According to r2SCAN+rVV10, orthorhombic CsTlC4 (space group Immm) has a total magnetic moment per atom of 0.00 μB per atom.